## Be4Si3CN8 (C2, No. 5), uniaxially strained by -1.2% along [001]
r2SCAN meta-GGA results
longest distance from Be to its first shell of neighbours: 1.888 Å
mean transverse strain: 0.247 %